We ran HSE06 hybrid DFT on B₆NbW₂ [R-3m] and found that its computed VBM–CBM gap is 0.00 eV.
We ran GGA-PBEsol on Ni₄Rh₅Zn [P4/mmm] and found that its computed VBM–CBM gap is 0.00 eV.